DFT results

Co$_{3}$Pd$_{2}$Fe$_{3}$ (P3m1) was studied in r²SCAN+rVV10, where its volume of the conventional unit cell equals 99.63 Å³ and its number of formula units Z equals 1.

Within DFT-LDA, YSbOS$_{2}$ (P4/nmm) is found to have a volume of the conventional unit cell of 193.7 Å³, a number of atoms in the cell of 10 and a volume per atom of 19.37 Å³.

Within r²SCAN+rVV10, PdGeSe (P213) is found to have a volume of the conventional unit cell of 222.5 Å³, a number of atoms in the cell of 12 and a volume per atom of 18.54 Å³.

Cd$_{3}$Zn$_{3}$S$_{4}$Te$_{2}$ (P3m1) was studied in OFR2, where its volume of the conventional unit cell equals 298.0 Å³ and its number of atoms in the cell equals 12.

Sb$_{2}$B$_{3}$N$_{3}$Te$_{3}$ (P321) was studied in r²SCAN+rVV10, where its volume of the conventional unit cell equals 232.0 Å³ and its number of formula units Z equals 1.

RbLiBr2 (Immm) was studied in MACE-MPA-0+D3(BJ) (machine-learned potential), where its volume of the conventional unit cell equals 497.8 Å³ and its number of formula units Z equals 4.

Ti$_{2}$TaO$_{2}$N$_{3}$ (Cmcm) was studied in r2SCAN meta-GGA, where its volume of the conventional unit cell equals 378.6 Å³ and its number of atoms in the cell equals 32.

Ti$_{2}$PbB$_{2}$ (P-6m2) was studied in DFT (PBEsol), where its volume of the conventional unit cell equals 65.20 Å³, its number of atoms in the cell equals 5 and its volume per atom equals 13.04 Å³.

Within r2SCAN meta-GGA, Ti$_{2}$CuH$_{2}$ (I4/mmm) is found to have a volume of the conventional unit cell (Z = 2) of 100.0 Å³ and a volume per atom of 10.00 Å³.

Within DFT (PBEsol), rhombohedral Sb (R-3m) is found to have a volume of the conventional unit cell (hexagonal axes) of 180.0 Å³ and a number of atoms in the cell of 6.

MgCu$_{2}$Zn$_{3}$O$_{6}$ (P31m) was studied in r2SCAN meta-GGA, where its volume of the conventional unit cell equals 140.4 Å³ and its number of formula units Z equals 1.

Al$_{2}$AsP (P-4m2) was studied in LAK, where its volume of the conventional unit cell equals 88.41 Å³ and its number of formula units Z equals 1.

Within r²SCAN+rVV10, RbPbCl$_{3}$ (Cmcm) is found to have a volume of the conventional unit cell (Z = 8) of 1188 Å³ and a volume per atom of 29.70 Å³.

Within PET-OMat-S (machine-learned potential), Ag$_{2}$Pt$_{3}$Zn (P4/mmm) is found to have a volume of the conventional unit cell of 95.40 Å³ and a number of atoms in the cell of 6.

V$_{7}$Co (I4/mmm) was studied in optB88-vdW, where its volume of the conventional unit cell (Z = 2) equals 204.1 Å³ and its volume per atom equals 12.76 Å³.

WRuN (P4/nmm) was studied in r²SCAN+rVV10, where its volume of the conventional unit cell equals 68.53 Å³ and its number of atoms in the cell equals 6.